First-principles data

formula  symmetry  theory  remark  result
YN  P63/mmc  PBEsol  -  volume of the unit cell (4 atoms) 67.06 Å³
CdPb3SeTe3  R3m  SevenNet-l3i5 (machine-learned potential)  -  volume of the unit cell (hexagonal axes, Z = 3) 775.4 Å³
MnRhPtZn  F-43m  HSE06  -  volume of the unit cell (Z = 4) 228.6 Å³
Ti2VCr2N5  R3m  SevenNet-l3i5 (machine-learned potential)  -  volume of the unit cell (hexagonal axes) 277.0 Å³; number of formula units Z 3; volume per atom 9.234 Å³
EuIn2Se2S2  Cccm  r²SCAN+rVV10  -  volume of the unit cell (28 atoms) 742.0 Å³
ZnHg2S2Se  C2  r²SCAN+rVV10  -  volume of the unit cell 274.4 Å³; number of atoms in the cell 12; volume per atom 22.86 Å³
Lu3Rh2Pt  P4/mmm  MS-PBEl  -  volume of the unit cell 114.2 Å³; number of atoms in the cell 6
Np3Ni4Ge4  Immm  r2SCAN  -  volume of the unit cell (Z = 2) 378.0 Å³; volume per atom 17.18 Å³
In3Ag5O4  C2/m  PBEsol  -  volume of the unit cell (24 atoms) 440.9 Å³; volume per atom 18.37 Å³
La3SbHO2Cl  P4/nmm  r²SCAN+rVV10  -  volume of the unit cell 330.1 Å³; number of formula units Z 2
Mg2CdHgTe3Se  P1  PBEsol  -  volume of the unit cell 256.9 Å³; number of atoms in the cell 8
Ti4CoNi3  Amm2  SevenNet-0 (machine-learned potential)  -  volume of the unit cell 217.0 Å³; number of formula units Z 2
cristobalite-like GeSe2  I-42d  PET-OMat-S (machine-learned potential)  -  volume of the unit cell 359.4 Å³; number of atoms in the cell 12
antifluorite Rb2S  -  PBE  -  volume of the unit cell (Z = 4) 480.6 Å³
SrCa5Mg3  P63/mcm  r2SCAN  -  volume of the unit cell (Z = 2) 658.3 Å³; volume per atom 36.57 Å³
Mn2FeGa3  P4/mmm  PET-OMat-S (machine-learned potential)  -  volume of the unit cell 158.7 Å³; number of formula units Z 2
Cs2Sn2BrCl5  P21/c  r²SCAN+rVV10  -  volume of the unit cell 1362 Å³; number of formula units Z 4
HfCu  Pmma  PBEsol  -  volume of the unit cell (Z = 2) 65.11 Å³
Cr2MnC2  Pnma  r2SCAN  -  volume of the unit cell 179.8 Å³; number of atoms in the cell 20
SrPtZn  P63/mmc  HSE12  -  volume of the unit cell 143.8 Å³; number of formula units Z 2
Pd6AuCu2Sn3  Pmmm  SevenNet-0 (machine-learned potential)  -  volume of the unit cell (12 atoms) 196.0 Å³
CaIn4SnS8  R3m  r²SCAN+rVV10  -  volume of the unit cell (hexagonal axes, 42 atoms) 1037 Å³; volume per atom 24.69 Å³
Ca4Al6O13  I-43m  PET-MAD-S 1.6 (machine-learned potential)  -  volume of the unit cell 681.0 Å³; number of atoms in the cell 46
Cd4MgZnSe5Te  Cm  HSE06  -  volume of the unit cell 686.6 Å³; number of atoms in the cell 24
FrCsTiCl6  F-43m  PBEsol  doubtful: two programs disagree under PBEsol  volume of the unit cell (36 atoms) 1082 Å³; volume per atom 30.05 Å³
calcite-type AlBO3  R-3c  r2SCAN  -  volume of the unit cell (hexagonal axes) 237.3 Å³; number of atoms in the cell 30
V3Co  Pm-3n  r2SCAN  -  volume of the unit cell 98.32 Å³; number of atoms in the cell 8
TiNbO4  Cmmm  PBE  -  volume of the unit cell 136.2 Å³; number of formula units Z 2; volume per atom 11.35 Å³
CdZn2STeSe  I212121  Stillinger-Weber (force field)  -  volume of the unit cell 571.4 Å³; number of atoms in the cell 24
LaY2O4  Cmcm  r2SCAN  -  volume of the unit cell (Z = 4) 414.7 Å³
B20 CoSi  P213  PBEsol  -  volume of the unit cell 84.39 Å³; number of formula units Z 4
BiScAl2O6  I-42m  PBEsol  -  volume of the unit cell (20 atoms) 201.3 Å³